DFT results

We ran DFT-PBEsol on W2MoSi3Ge3 (C2, monoclinic) and found that its cell volume V is 254.0 Å³ and its number of formula units Z is 2.
When MgLa2ZrO6 (R-3) is calculated with MACE-MPA-0 (machine-learned potential), the cell volume V (hexagonal axes, 30 atoms) is 406.2 Å³.